Calculated properties

[r2SCAN] Rh₂Ir (space group Immm, orthorhombic): magnetic moment = 0.00 μB/formula unit
[r2SCAN] Ge₉Si (space group Cmcm, orthorhombic): magnetic moment per formula unit = 0.00 μB